{"formula": "NiAs-type MgS", "sg": "P63/mmc", "xc": "r2SCAN+rVV10", "lattice thermal conductivity along the most conductive direction at 300 K (BTE, r2SCAN) [W m-1 K-1]": 11.34}
{"formula": "magnesium aluminum telluride (MgAl2Te4)", "sg": "Pmm2", "case": "temperature: 300", "xc": "r2SCAN+rVV10", "lattice thermal conductivity along the most conductive direction at 300 K (BTE, r2SCAN) [W m-1 K-1]": 9.47, "average LTC at 300 K excluding isotope scattering, from r2SCAN Boltzmann transport calculations [W m-1 K-1]": 6.56, "τ_4ph⁻¹/τ_tot⁻¹ for heat-carrying modes (r2SCAN-BTE, T = 300 K) [%]": 14.0, "phonon MFP at 50% of cumulative κL at 300 K from the Boltzmann transport equation with r2SCAN [nm]": 37.7, "r2SCAN-BTE κl ∥ a at 300 K [W m-1 K-1]": 9.47, "κph(300 K) parallel to b from the Peierls–Boltzmann equation at the r²SCAN level [W m-1 K-1]": 6.71}
{"formula": "PtGeS", "sg": "Pca21", "case": "temperature: 300, grain: 20", "xc": "r2SCAN+rVV10", "lattice thermal conductivity along the most conductive direction at 300 K (BTE, r2SCAN) [W m-1 K-1]": 29.07, "average LTC at 300 K excluding isotope scattering, from r2SCAN Boltzmann transport calculations [W m-1 K-1]": 26.76, "τ_4ph⁻¹/τ_tot⁻¹ for heat-carrying modes (r2SCAN-BTE, T = 300 K) [%]": 3.1, "phonon MFP at 50% of cumulative κL at 300 K from the Boltzmann transport equation with r2SCAN [nm]": 154.6, "r2SCAN-BTE κl ∥ a at 300 K [W m-1 K-1]": 26.09, "κph(300 K) parallel to b from the Peierls–Boltzmann equation at the r²SCAN level [W m-1 K-1]": 21.95}
{"formula": "aluminum bismuth arsenide (Al8BiAs7)", "sg": "F-43m", "xc": "r2SCAN", "lattice thermal conductivity along the most conductive direction at 300 K (BTE, r2SCAN) [W m-1 K-1]": 37.71, "lattice thermal conductivity enhancement on isotopic purification at 300 K (r2SCAN) [%]": 0}
{"formula": "B2 Be2 O5", "sg": "Cmc21", "case": "temperature: 300", "xc": "r2SCAN", "lattice thermal conductivity along the most conductive direction at 300 K (BTE, r2SCAN) [W m-1 K-1]": 87.87, "average LTC at 300 K excluding isotope scattering, from r2SCAN Boltzmann transport calculations [W m-1 K-1]": 65.25, "τ_4ph⁻¹/τ_tot⁻¹ for heat-carrying modes (r2SCAN-BTE, T = 300 K) [%]": 2.0, "phonon MFP at 50% of cumulative κL at 300 K from the Boltzmann transport equation with r2SCAN [nm]": 133.2, "r2SCAN-BTE κl ∥ a at 300 K [W m-1 K-1]": 44.22, "κph(300 K) parallel to b from the Peierls–Boltzmann equation at the r²SCAN level [W m-1 K-1]": 61.24}
{"formula": "Cl1 Mo1 S1", "sg": "F-43m", "case": "temperature: 300", "xc": "r2SCAN+rVV10", "lattice thermal conductivity along the most conductive direction at 300 K (BTE, r2SCAN) [W m-1 K-1]": 7.80, "average LTC at 300 K excluding isotope scattering, from r2SCAN Boltzmann transport calculations [W m-1 K-1]": 8.09, "τ_4ph⁻¹/τ_tot⁻¹ for heat-carrying modes (r2SCAN-BTE, T = 300 K) [%]": 2.0, "phonon MFP at 50% of cumulative κL at 300 K from the Boltzmann transport equation with r2SCAN [nm]": 73.6, "r2SCAN-BTE κl ∥ a at 300 K [W m-1 K-1]": 7.80, "κph(300 K) parallel to b from the Peierls–Boltzmann equation at the r²SCAN level [W m-1 K-1]": 7.80}
{"formula": "strontium cadmium phosphide (SrCd2P2)", "sg": "P-3m1", "xc": "r2SCAN", "lattice thermal conductivity along the most conductive direction at 300 K (BTE, r2SCAN) [W m-1 K-1]": 4.46}
{"formula": "magnesium gallium aluminum oxide (MgGaAlO4)", "sg": "Imma", "xc": "r2SCAN", "lattice thermal conductivity along the most conductive direction at 300 K (BTE, r2SCAN) [W m-1 K-1]": 27.56}